DFT results

Calculations on GeTeS4 (C2) with r2SCAN+rVV10 yield a unit cell volume of 307.1 Å³, a number of atoms in the cell of 12 and a volume per atom of 25.59 Å³.
With GGA-PBEsol, we obtain for BaMg$_{2}$AuSi (Fmm2, No. 42) a unit cell volume (Z = 4) of 479.1 Å³ and a volume per atom of 23.95 Å³.
Calculations on Zn$_{8}$In$_{7}$AlP$_{8}$S$_{8}$ (R3m, No. 160) with B3LYP yield a unit cell volume (hexagonal axes) of 2270 Å³ and a number of formula units Z of 3.
Calculations on RhVO$_{4}$ (rhodium vanadate) (Cmmm, No. 65) with r²SCAN yield a unit cell volume (Z = 2) of 120.2 Å³.